Simulation summary

Task: estimate the DFT (PBEsol) result for NbNi2Al5 (space group I4/mmm).
Answer: cell volume V (Z = 2) 219.8 Å³ and volume per atom 13.74 Å³